1. triclinic C$_9$H$_{14}$N$_2$O$_2$S$_2$ (P$\bar{1}$): r2SCAN+rVV10 electron mass (at 15° from the normal to the bc plane) 1.7 m_e, electron mass (at 15° from b) 3.1 m_e